Calculated properties

Crystal, Symmetry, Method, Result
Bi₂O₆C₄, P1̄, r2SCAN+rVV10, conventional cell volume 165.7 Å³; number of atoms in the cell 12; volume per atom 13.81 Å³
MgCaSrTe₃, C2/c, r2SCAN+SOC, volume of the unit cell 773.5 Å³; number of formula units Z 4
In₄Zn₁₂MgLi₁₂Ge₁₆, I4̄3m, DFT-PBEsol, cell volume (Z = 2) 1660 Å³
Bi₂Mg₂Ba, P3̄m1, PET-OMat-S (machine-learned potential), unit-cell volume 175.8 Å³; number of formula units Z 1
Zr₂CaBaO₆, Amm2, DFT-r2SCAN, volume of the unit cell 290.0 Å³; number of formula units Z 2
monoclinic potassium lutetium double tungstate, -, DFT-r2SCAN, volume of the unit cell 616.8 Å³; number of atoms in the cell 48; volume per atom 12.85 Å³
BaZnO₂ (barium zinc oxide), P4/nmm, DFT-PBEsol, cell volume (8 atoms) 118.6 Å³
B8 beryllium telluride, -, PET-OMAD-S (machine-learned potential), unit-cell volume 74.92 Å³; number of formula units Z 2; volume per atom 18.73 Å³
NbTaTiSi₆, P2, DFT (LDA), cell volume V (Z = 1) 125.3 Å³; volume per atom 13.92 Å³
Bi2CuIrO8, Cmmm, r2SCAN+U, volume of the unit cell 297.4 Å³; number of atoms in the cell 24
CdSn₄STe₄, R3m, DFT-PBEsol, volume of the unit cell (hexagonal axes) 857.3 Å³; number of atoms in the cell 30
InSbTe, P-3m1, r2SCAN+rVV10, unit cell volume 178.0 Å³; number of formula units Z 2; volume per atom 29.67 Å³
Ga₃Mn₄Ge, R3, DFT-r2SCAN, "cell volume (hexagonal axes, 24 atoms) 353.0 Å³"
yuanjiangite (SnAu), -, LAK, cell volume (Z = 2) 100.7 Å³
Ga₂RaTe₄, I422, r2SCAN+rVV10, unit cell volume (14 atoms) 507.8 Å³; volume per atom 36.27 Å³
Pd₃₃Se₄, Cmmm, r2SCAN+rVV10, unit-cell volume (Z = 2) 1220 Å³
cyanospinel potassium cadmium cyanide, -, BLYP, volume of the unit cell (88 atoms) 2306 Å³
Sn₄IrHf, P4/nbm, DFT-PBEsol, unit cell volume (Z = 2) 258.1 Å³; volume per atom 21.51 Å³
Ge3SnC4, P3m1, rev-vdW-DF2, conventional cell volume (8 atoms) 133.5 Å³
Nb2Al, I4/mmm, HISS, cell volume 104.1 Å³; number of atoms in the cell 6
In₃MgO, Pm3̄m, r2SCAN+rVV10, volume of the conventional unit cell 108.9 Å³; number of formula units Z 1; volume per atom 21.78 Å³
CaTa₂O₆ (calcium metatantalate), Amm2, DFT-r2SCAN, volume of the unit cell 241.4 Å³; number of formula units Z 2; volume per atom 13.41 Å³
Sr₂Sb₂O₇ (strontium pyroantimonate), C2/m, DFT-r2SCAN, cell volume V 396.6 Å³; number of atoms in the cell 22; volume per atom 18.03 Å³
HfSi2O6, C222, DFT-PBE, unit cell volume (Z = 2) 310.8 Å³
Al₃W, I4/mmm, DFT-HSE06, volume of the conventional unit cell (Z = 2) 119.2 Å³; volume per atom 14.91 Å³
TaV2MoO6, R3, SevenNet-l3i5 (machine-learned potential), volume of the conventional unit cell (hexagonal axes) 358.7 Å³; number of formula units Z 3; volume per atom 11.96 Å³
ErCsS₂, R3̄m, mBEEF, volume of the conventional unit cell (hexagonal axes) 352.3 Å³; number of formula units Z 3; volume per atom 29.36 Å³
HgMo7Si14N28, P-6, DFT-r2SCAN, volume of the unit cell 695.5 Å³; number of atoms in the cell 50
VP2, C2/m, DFT-r2SCAN, volume of the unit cell (12 atoms) 163.5 Å³
YTaO₄ (yttrium orthotantalate), P2₁, DFT-PBEsol, conventional cell volume 140.7 Å³; number of formula units Z 2
TiTa₂HfSi₄, Pmm2, DFT-PBEsol, unit cell volume (8 atoms) 126.8 Å³; volume per atom 15.86 Å³
CdHf₃N, Cmcm, DFT-r2SCAN, unit cell volume 350.2 Å³; number of atoms in the cell 20